Simulation summary

formula, space group, method, result
CaCu5-type YCu5, -, PBEsol, volume of the conventional unit cell 85.92 Å³; number of atoms in the cell 6; volume per atom 14.32 Å³
Al4NAs2Sb, R3m, PBE, cell volume V (hexagonal axes) 517.3 Å³; number of atoms in the cell 24
Ru3Zn2Si, Cmmm, r2SCAN+rVV10, cell volume V (12 atoms) 155.0 Å³
hcp aluminum, P63/mmc, LDA, unit cell volume 32.07 Å³; number of atoms in the cell 2
Zr2Ge2SbTe, P4mm, r2SCAN, conventional cell volume 128.9 Å³; number of atoms in the cell 6; volume per atom 21.49 Å³
β-Mg3As2, P-3m1, PBE, volume of the conventional unit cell (Z = 1) 109.9 Å³
Ta7Mo, R-3m, PET-OMat-S (machine-learned potential), volume of the conventional unit cell (hexagonal axes) 429.9 Å³; number of atoms in the cell 24; volume per atom 17.91 Å³
In2Sb(PF6)2Cl3, P1, r2SCAN+rVV10, unit cell volume (20 atoms) 393.8 Å³
Ti2FeRuAl4, P-4m2, PBEsol, unit cell volume 110.0 Å³; number of atoms in the cell 8; volume per atom 13.75 Å³
V6WGe, Pm-3, PET-OMat-S (machine-learned potential), unit cell volume 111.4 Å³; number of formula units Z 1; volume per atom 13.93 Å³
Ge2Al2S5, P-3m1, rev-vdW-DF2, conventional cell volume 171.5 Å³; number of formula units Z 1; volume per atom 19.06 Å³
SnZnO2, P-4m2, PBE, unit cell volume (4 atoms) 62.97 Å³
ScRhNiIn, F-43m, HSE06, cell volume (16 atoms) 253.8 Å³
ZnIn2Te2Se2, C2, LDA, cell volume V 407.1 Å³; number of formula units Z 2
Ta7Si, I4/mmm, PBEsol, unit-cell volume 275.0 Å³; number of formula units Z 2
Ag2InGaO4, P-3m1, WC, unit cell volume 106.4 Å³; number of formula units Z 1